K3TlF6 (P2_1/c) / r²SCAN / F 2p orbital occupancy per atom: 5.7 / centroid of the occupied F 2p PDOS (E_VBM = 0): -0.95 eV
Sr2BiScO6 (P2_1/c), Sc-site Mn / r2SCAN with HSE06 band edges (remark: further charges may be stable) / (0/+1) donor level above the valence band: 2.36 eV / (0/+1) donor level below the conduction band: 1.34 eV / (-1/0) acceptor level above the valence band: 2.64 eV / (-1/0) acceptor level below the conduction band: 1.07 eV / (-2/-1) double acceptor level above the valence band: 3.19 eV / (-2/-1) double acceptor level below the conduction band: 0.52 eV
InAl2P3 (Cc), conduction-band electrons / HSE06 with spin–orbit coupling / 600 K Seebeck coefficient when doped to 1e+18 carriers per cubic centimeter: -552 μV K⁻¹ / 600 K Seebeck coefficient when doped to 1e+19 carriers per cubic centimeter: -357 μV K⁻¹ / 600 K Seebeck coefficient when doped to 1e+20 carriers per cubic centimeter: -179 μV K⁻¹ / 600 K Seebeck coefficient when doped to 1e+21 carriers per cubic centimeter: -56 μV K⁻¹
Heusler MnCo2Ti (Fm-3m) / GGA-PBEsol / lowest zone-centre optic mode frequency (negative when imaginary): 224.5 1/cm
LaPtAl (Pnma), (101) surface, ending in La over Pt / r²SCAN / surface energy per unit area: 0.96 J/m2
Rb4Y3NpS8 (R-3m) / r2SCAN+rVV10 / principal EFG component Vzz at the Y site: 2.34 ×10²¹ V/m² / ηQ(Y): 0.13
MnGe (P213), dilute Se solute / r²SCAN (remark: it replaces Ge; with a chemical potential of 0.0 eV for the replaced atom) / solution energy relative to the elemental solute: 0.10 eV
C13H11BrN2O (P-1) / r2SCAN+rVV10 / E_form: -0.05 eV atom⁻¹